Q: What does r2SCAN give for a (100)-oriented surface of Sc5Ag4Zn [#123] (outermost layer 5 Sc, subsurface Ag4Zn)?
A: The work function is 3.4 eV.